DFT results

r²SCAN run on Bi12SbO20 (I23) finished: average Bader volume of Bi = 20.5 Å3, average Bader volume of Sb = 12.3 Å3, average Bader volume of O = 14.6 Å3
r²SCAN run on Sc5CS4 (I4/m) finished: shear elastic modulus = 72 GPa, elastic modulus (E) = 177 GPa